Calculated properties

| Crystal | Space group | Functional | Result |
|---|---|---|---|
| Rh5Hf3 | Pbam, orthorhombic | DFT-r2SCAN | mean Bader charge (Hf) 1.71 e; mean Bader charge (Rh) -1.03 e |
| TaLiCs2Se4 | Fddd, orthorhombic | r²SCAN+rVV10 | mean Bader charge (Cs) 0.81 e; mean Bader charge (Li) 0.87 e; mean Bader charge (Ta) 1.79 e; mean Bader charge (Se) -1.07 e |
| PtNi2Hf2 | P4/mbm, tetragonal | DFT-r2SCAN | mean Bader charge (Hf) 1.70 e; mean Bader charge (Ni) -1.02 e; mean Bader charge (Pt) -1.36 e |
| Sn2MnTeO8 | Cmmm, orthorhombic | r²SCAN+U | mean Bader charge (Mn) 1.63 e; mean Bader charge (Sn) 2.59 e; mean Bader charge (Te) 3.44 e; mean Bader charge (O) -1.28 e |